Simulation summary

Formula	Symmetry	System	Method	Remark	Result	lab value
rhombohedral Ag3K2CsP2	#166	-	r2SCAN+rVV10	-	density ρ 4.60 g/cm3; energy relative to the most stable decomposition products -23 meV/atom; cohesive energy E_c 2.82 eV/atom	-
cubic B4AsP3	#215	(110) slab	r2SCAN meta-GGA	-	E_surf 1.93 J/m²	-
trigonal FeNiKF6	#149	-	r2SCAN+U	the magnetic order is undecided	maximum on-site magnetic moment 4.09 μB; saturation magnetic polarisation J_s 0.25 T; FM stabilisation energy against the most favourable competing order -1 meV per magnetic atom	-
beta-SiC	-	3 GPa	DFT (PBEsol)	-	hole effective mass m_h* harmonically averaged over directions 0.496 m0	SiC (3C, F-43m) at ambient pressure: hole mass = 0.45 m_e
cubic IrRaSb	#198	-	r2SCAN meta-GGA	-	formation energy per atom -0.70 eV/atom	-
tetragonal Co9H	#139	double counting: fixed, kelvin: 600	PBEsol+DMFT at 600 K with a fixed double counting, paramagnetic	-	E_g (DMFT, paramagnetic) 0.0 eV; mass enhancement m*/m from DFT+DMFT 2.3; linear specific-heat coefficient γ (DMFT, per f.u.) 133.8 mJ/(mol K²); largest screened local moment along one axis from paramagnetic DMFT 0.8 μB; largest instantaneous local magnetic moment along one axis from DMFT 1.65 μB	-
AsSbSeTe2	R3m	-	PBE+D3(BJ)	doubtful: the gap is so narrow that the bands may be inverted	hole effective mass m_h* harmonically averaged over directions 0.110 m0	-
rhombohedral MnNiF6	#148	-	r2SCAN+rVV10	-	formation energy per atom -2.56 eV/atom	-
Re4Tc	R-3m	-	DFT-LDA	-	absorption length at 30.4 nm (TDDFT) 27.2 nm; TD-DFT reflectivity R at λ = 30.4 nm 0.20 %; TD-DFT reflectivity R at λ = 58.4 nm 47.2 %	-
cubic CuAgCs2Cl6	#225	-	r2SCAN+rVV10	-	magnetic moment 0.00 Bohr magnetons per atom	-
triclinic Re2Na7N7	#2	-	r2SCAN meta-GGA	-	magnetic moment 0.00 Bohr magnetons per atom	-
CoBr2·2H2O	C2/m	-	r2SCAN+rVV10	-	computed minimum direct energy gap 1.73 eV	-
triclinic CH4O2Se	#2	-	r2SCAN+D4	-	density ρ 2.53 g/cm3; energy relative to the most stable decomposition products 333 meV/atom	-
hexagonal Mg2NCl	#194	-	HSE06 hybrid DFT	-	computed VBM–CBM gap 3.65 eV	-
orthorhombic VO	#57	-	r2SCAN+U	-	maximum on-site magnetic moment 1.98 μB; saturation magnetic polarisation J_s 0.00 T	-
MgTeO3	R3c	-	r2SCAN+rVV10	-	average volume per atom 13.1 Å^3/atom	-
Os2Pt	R-3m	-	r2SCAN meta-GGA	-	formation energy per atom 0.03 eV/atom	-
tetragonal In4Ca3N3	#139	-	r2SCAN+rVV10	-	signed spin polarisation of the current (majority +, minority −) 0.0 %; √⟨v_F²⟩ 11.23 10⁵ m/s; min. plasma freq. over all directions 1.88 eV; electron mean free path–resistivity product λρ_0 19.7 10⁻¹⁶ Ω m²; resistivity–mean free path product along the most favorable axis 14.0 10⁻¹⁶ Ω m²; resistivity times electron mean free path along the axis where the product is largest 107.8 10⁻¹⁶ Ω m²	-
monoclinic Ga3In3Se5Te	#8	2D sheet, 2L	r2SCAN+D3(BJ)	-	cleaving energy 0.27 J/m²	-
cubic PbRb2Cl6	#225	-	r2SCAN+rVV10	-	density ρ 3.77 g/cm3; energy relative to the most stable decomposition products -46 meV/atom; cohesive energy E_c 3.04 eV/atom	-
orthorhombic LaCN2F	#63	-	r2SCAN meta-GGA	-	magnetic moment 0.00 Bohr magnetons per atom	-
Al	-	(001) biaxial strain, ε = +1.5%	PBE+D4	-	computed VBM–CBM gap 0.00 eV	unstrained Al (Fm-3m): band gap = 0 eV (a metal, no gap)
tetragonal RuLaSi2P	#107	-	r2SCAN meta-GGA	-	density ρ 6.06 g/cm3; energy relative to the most stable decomposition products 187 meV/atom; cohesive energy E_c 5.47 eV/atom; density of states at the Fermi energy 0.25 per eV per atom	-
rhombohedral K4HCl2	#166	-	r2SCAN+rVV10	-	density ρ 1.62 g/cm3; energy relative to the most stable decomposition products 39 meV/atom; cohesive energy E_c 2.59 eV/atom; density of states at the Fermi energy 0.11 per eV per atom	-